With r²SCAN+rVV10, we obtain for Ag2ScAlTe4 in No. 82 a volume of 31.8 Å³/atom. Calculations on SrAg2GeF8 in No. 10 with DFT-r2SCAN yield a volume of 14.6 Å³/atom. Calculations on Sc2S in P4/nmm with DFT-r2SCAN yield a volume of 20.5 Å³/atom. Calculations on Sr4SnP in No. 123 with MS2 yield a volume of 37.0 Å³/atom.